Within DFT-r2SCAN, amorphous Fe71Ni16B13 (remark: a learned potential made the glass) is found to have a harmonic vibrational heat capacity per unit mass at 100 K of 0.236 J/(g K), a harmonic vibrational heat capacity per unit mass at 150 K of 0.330 J/(g K), a harmonic vibrational heat capacity per unit mass at 200 K of 0.384 J/(g K), a harmonic vibrational heat capacity per unit mass at 250 K of 0.416 J/(g K), a harmonic vibrational heat capacity per unit mass at room temperature of 0.436 J/(g K) and a harmonic vibrational heat capacity per unit mass at 400 K of 0.458 J/(g K). Within r2SCAN+rVV10, amorphous Sb55Te26Ge10Se9 (remark: a learned potential made the glass) is found to have a harmonic vibrational heat capacity per unit mass at 500 K of 0.216 J/(g K) and a harmonic vibrational heat capacity per unit mass at 600 K of 0.216 J/(g K). Within DFT-r2SCAN, W65Si29Al6 glass (remark: a learned potential made the glass; some cells are partly ordered) is found to have a harmonic vibrational heat capacity per unit mass at 500 K of 0.186 J/(g K) and a harmonic vibrational heat capacity per unit mass at 600 K of 0.188 J/(g K). Within r2SCAN+rVV10, amorphous Ta2O5-MgO-HfO2 (molar ratio 37:50.7:12.3) (remark: a learned potential made the glass) is found to have a harmonic vibrational heat capacity per unit mass at 500 K of 0.416 J/(g K) and a harmonic vibrational heat capacity per unit mass at 600 K of 0.432 J/(g K). amorphous Si70Ba20Y10 oxynitride with 16% N was studied in r2SCAN+rVV10 (remark: a learned potential made the glass), where its harmonic vibrational heat capacity per unit mass at 100 K equals 0.213 J/(g K), its harmonic vibrational heat capacity per unit mass at 150 K equals 0.314 J/(g K), its harmonic vibrational heat capacity per unit mass at 200 K equals 0.396 J/(g K), its harmonic vibrational heat capacity per unit mass at 250 K equals 0.464 J/(g K), its harmonic vibrational heat capacity per unit mass at room temperature equals 0.519 J/(g K) and its harmonic vibrational heat capacity per unit mass at 400 K equals 0.602 J/(g K). Within r2SCAN+rVV10, amorphous Zr0.54La0.46O1.49N0.18 (remark: a learned potential made the glass) is found to have a harmonic vibrational heat capacity per unit mass at 500 K of 0.438 J/(g K) and a harmonic vibrational heat capacity per unit mass at 600 K of 0.449 J/(g K). amorphous In57Ga43 oxide was studied in r2SCAN+rVV10 (remark: a learned potential made the glass), where its harmonic vibrational heat capacity per unit mass at 500 K equals 0.470 J/(g K) and its harmonic vibrational heat capacity per unit mass at 600 K equals 0.484 J/(g K). Within DFT-r2SCAN, W57Ti35Zn8 glass (remark: a learned potential made the glass; some cells are partly ordered) is found to have a harmonic vibrational heat capacity per unit mass at 100 K of 0.127 J/(g K), a harmonic vibrational heat capacity per unit mass at 150 K of 0.159 J/(g K), a harmonic vibrational heat capacity per unit mass at 200 K of 0.173 J/(g K), a harmonic vibrational heat capacity per unit mass at 250 K of 0.181 J/(g K), a harmonic vibrational heat capacity per unit mass at room temperature of 0.186 J/(g K) and a harmonic vibrational heat capacity per unit mass at 400 K of 0.190 J/(g K). amorphous Al51Ti49 oxide was studied in r2SCAN+rVV10 (remark: a learned potential made the glass), where its harmonic vibrational heat capacity per unit mass at 500 K equals 0.898 J/(g K) and its harmonic vibrational heat capacity per unit mass at 600 K equals 0.939 J/(g K). amorphous Ge41Te22As21Se16 was studied in r2SCAN+rVV10 (remark: a learned potential made the glass), where its harmonic vibrational heat capacity per unit mass at 500 K equals 0.284 J/(g K) and its harmonic vibrational heat capacity per unit mass at 600 K equals 0.286 J/(g K). Within r2SCAN+rVV10, amorphous C0.6H0.4 (density 1.812 g/cm³) (remark: a learned potential made the glass) is found to have a harmonic vibrational heat capacity per unit mass at 500 K of 1.66 J/(g K) and a harmonic vibrational heat capacity per unit mass at 600 K of 1.91 J/(g K). Within DFT-r2SCAN, Zr73Si27 glass (remark: a learned potential made the glass) is found to have a harmonic vibrational heat capacity per unit mass at 100 K of 0.202 J/(g K), a harmonic vibrational heat capacity per unit mass at 150 K of 0.257 J/(g K), a harmonic vibrational heat capacity per unit mass at 200 K of 0.286 J/(g K), a harmonic vibrational heat capacity per unit mass at 250 K of 0.302 J/(g K), a harmonic vibrational heat capacity per unit mass at room temperature of 0.311 J/(g K) and a harmonic vibrational heat capacity per unit mass at 400 K of 0.322 J/(g K). Within r2SCAN+rVV10, amorphous Ta2O5-SiO2-La2O3 (molar ratio 70.5:21.4:8) (remark: a learned potential made the glass) is found to have a harmonic vibrational heat capacity per unit mass at 500 K of 0.370 J/(g K) and a harmonic vibrational heat capacity per unit mass at 600 K of 0.385 J/(g K). Co74P18Zr8 glass was studied in DFT-r2SCAN (remark: a learned potential made the glass), where its harmonic vibrational heat capacity per unit mass at 500 K equals 0.426 J/(g K) and its harmonic vibrational heat capacity per unit mass at 600 K equals 0.430 J/(g K).